Formula & Space group & System & Method & Result \\
\hline
SrCuNi2F8 & Cmmm, orthorhombic & - & r²SCAN+U & energy above hull (E_hull) 94 meV per atom; mass per unit volume 4.43 g/cm3 \\
Bi2STeCl2 & P3m1, trigonal & +1% [0001] uniaxial strain & PET-MAD-S 1.6+D3(BJ) (machine-learned potential) & softest optical mode frequency at q = 0 (negative if unstable) 20.01 cm-1 \\
CsIF6 (cesium hexafluoroiodate(V)) & R-3m, rhombohedral & - & r2SCAN & softest optical mode frequency at q = 0 (negative if unstable) -85.38 cm-1; direction-averaged optical dielectric constant 2.266; zero-frequency electronic refractive index (directional average) 1.505; double refraction (n_e − n_o) 0.024 \\
Nb3Mo13 & Amm2, orthorhombic & - & PET-MAD-S 1.6 (machine-learned potential) & formation energy from the elements -0.05 eV/atom \\
KReBr6 & R-3 & - & PET-OMat-S (machine-learned potential) & V/N 36.0 Å3/atom \\
La4PtAsTe2 & P2/m, monoclinic & - & r²SCAN+rVV10 & occupied Te 5p band center relative to the Fermi level -3.39 eV \\
Sr2YGaS5 & Cmc21, orthorhombic & at a temperature of 600 K & r2SCAN & lattice thermal conductivity κ_L 1.3 W/m-K; κ_L (isotopically pure) 1.3 W/m-K; phonon thermal conductivity for a grain size of 100 nm 1.1 W/m-K; lattice thermal diffusivity 0.74 mm²/s; C_V 1.69 MJ/(m³ K); anharmonic linewidth/frequency (heat-capacity-weighted, %) 4.2 \\
PdBi4 & P4/nbm, tetragonal & - & r²SCAN+rVV10 & reflection dip wavelength λ_dip 700 nm; reflectance at the dip minimum 63 % \\